[r2SCAN meta-GGA] La2O (P4/mmm): Δa/a (%) per 1% ΔV/V = 0.37, axial strain ε_c (%) at a volume strain of 1% = 0.26
[r2SCAN meta-GGA] La2CaSiN (P4/mmm, #123): average Bader volume per Ca atom = 14.5 Å3, average Bader volume per La atom = 24.0 Å3, average Bader volume per Si atom = 42.7 Å3, average Bader volume per N atom = 15.6 Å3
[r²SCAN+U] Mn2NiBi3O9 (C2/c, #15): spin polarization of the current = 100 %
[r²SCAN with HSE06 band edges] NaCl-type KH, calcium-on-potassium substitution: ε(0/+) − E_v = 4.36 eV, E_c − ε(0/+) = 0.14 eV